Task: estimate the r2SCAN with HSE06 band edges result for Ga incorporated on the Si sublattice (Ga_Si) in β-Si₃N₄ [P6₃/m] (remark: further charges may be stable).
Answer: transition level above valence band (0/-1) 0.90 eV and transition level below conduction band (0/-1) 4.87 eV

Task: estimate the r2SCAN result for rhombohedral Mg₄Pt₂AgAu [R3̄m].
Answer: states at the Fermi level 0.30 per eV per atom

Task: estimate the r2SCAN+rVV10 result for tetragonal La₄CoTe₂ [I4/mmm].
Answer: magnetic moment 0.00 μB/atom

Q: What does HISS give for orthorhombic HgZn₂SeTe₂ [Imm2] (+0.5% uniaxial strain along [010])?
A: The volume is 28.5 Å³/atom.

Q: What does r2SCAN give for rhombohedral ScTiNi₂Sn₂ [R3m]?
A: The magnetic moment is 0.00 μB/atom.

Task: estimate the r2SCAN+SOC result for ZrNbAs [I4/mmm].
Answer: volume 18.5 Å³/atom

Task: estimate the r2SCAN result for tetragonal Y₂Pt₉Sb [P4/mmm].
Answer: density of states within about 0.4 eV of the Fermi level 0.476 states/eV per atom

Q: What does r2SCAN give for Sr3Sn2 [P43212]?
A: The field gradient Vzz (Sn) is 16.2 ×10²¹ V/m² and the field gradient's asymmetry (Sn) is 0.22.

Task: estimate the r2SCAN result for monoclinic GeP₄ [P2₁/c].
Answer: field gradient Vzz (Ge) 5.38 ×10²¹ V/m², field gradient's asymmetry (Ge) 0.55, quadrupole coupling size (Ge) 25.5 MHz and highest NQR line (Ge) 4.14 MHz

Task: estimate the PBEsol+DMFT result for orthorhombic ZrTiCo₂Si₂ [Imma].
Answer: largest lasting moment of a d shell in the paramagnet 0.200 μB, largest instantaneous moment of a d shell 1.619 μB and mass enhancement of the quasiparticles 1.232

Q: What does HSE06, with r2SCAN's spin-orbit correction give for cubic Sc₃InO₆ [Ia3̄] (wavelength: 193, thickness: 1200, diameter: 40, bias: 3, gap: HSE06, bands: semilocal)?
A: The theoretical band gap in the photodiode is 4.66 eV.

Task: estimate the r2SCAN result for trigonal CePuRh₂P₂ [P3̄m1].
Answer: formation energy -1.32 eV/atom